Calculated properties

Ba3SrSb3 [P213]; r2SCAN+rVV10; g(EF) 1.02 per eV per atom
YAu₈ [I4/mmm, tetragonal]; r2SCAN; g(EF) 0.34 per eV per atom
La8NiIr3Au4 [R-3m]; r2SCAN; g(EF) 0.53 per eV per atom
Pd₅AlSb [P4/mmm, tetragonal]; r2SCAN; g(EF) 0.26 per eV per atom
Ba3Au4Ge2 [C2/m]; r2SCAN; g(EF) 0.54 per eV per atom
LuCu2 [Imma]; r2SCAN; g(EF) 0.51 per eV per atom
SrLa2Rh9 [R-3m]; r2SCAN; g(EF) 1.00 per eV per atom
Y₃ZnIn₂ [P4/mmm, tetragonal]; r2SCAN; g(EF) 0.53 per eV per atom
LaYCu [I4mm, tetragonal]; r2SCAN; g(EF) 1.04 per eV per atom
Na3Tl2NbSe6 [C2/m]; r2SCAN+rVV10; g(EF) 0.13 per eV per atom
Sc5Si2Sb [I4/mcm]; r2SCAN; g(EF) 0.72 per eV per atom
Ca₂YNi₆Zn₉ [P6/mmm, hexagonal]; r2SCAN; g(EF) 0.54 per eV per atom
Sc₅HfAl₂ [Pbam, orthorhombic]; r2SCAN; g(EF) 0.81 per eV per atom
Y₂Ga₂Sn [Cmmm, orthorhombic]; r2SCAN; g(EF) 0.47 per eV per atom
TaNbMnB₄ [Imm2, orthorhombic]; r2SCAN; g(EF) 0.24 per eV per atom
Sc₆PdBi₂ [P6̄2m, hexagonal]; r2SCAN; g(EF) 0.70 per eV per atom
Ba₂AgGa [P4/mmm, tetragonal]; r2SCAN; g(EF) 0.53 per eV per atom
Ca₂ZnAl [Fm3̄m, cubic]; r2SCAN; g(EF) 0.53 per eV per atom
LiSrPd [P4/nmm, tetragonal]; r2SCAN; g(EF) 0.39 per eV per atom
Ti₂AgAl [P4/mmm, tetragonal]; r2SCAN; g(EF) 0.59 per eV per atom
Sc4Ru2CuZn [R-3m]; r2SCAN; g(EF) 0.58 per eV per atom
CaYPd4Sn2 [P-6m2]; r2SCAN; g(EF) 0.49 per eV per atom
Sr₉Sb₃N₂ [P3̄m1, trigonal]; r2SCAN+rVV10; g(EF) 0.19 per eV per atom
Sr₃Al₂Sb₄ [C2/m, monoclinic]; r2SCAN+rVV10; g(EF) 0.064 per eV per atom